First-principles data

Crystal & Symmetry & Functional & Magnitude of C$_{Q}$(In) [MHz] & Highest pure quadrupole resonance frequency of indium [MHz] \\
\hline
monoclinic F$_{5}$InSr & C2/c, monoclinic & r2SCAN & 94.0 & 15.0 \\